Computed values

Q: What does HSE06 give for tetragonal double perovskite Sr2CdWO6 (0 0 1) (I4/m) (O-terminated, with 2 Sr beneath, from the bulk band edges)?
A: The surface electron affinity is 0.59 eV.

Q: What does HSE06 give for a magnesium atom occupying a copper lattice site (Mg_Cu) in stannite-type Cu2CdGeTe4?
A: The transition level above valence band (+1/0) is 0.67 eV and the transition level below conduction band (+1/0) is 0.02 eV.

Task: estimate the r²SCAN with HSE06 band edges result for F on S's site in YPS4 (I41/acd) (site 32g at 0.09 0.11 0.0, in the growth that favours it most).
Answer: formation energy with Fermi level at valence band top (charge +1) -0.34 eV, formation energy with Fermi level at valence band top (charge 0) 1.63 eV and formation energy with Fermi level at valence band top (charge -1) 3.15 eV

Q: What does r²SCAN+rVV10 give for C26H28CoN4O12 (P-1)?
A: The magnetisation is 0.052 T.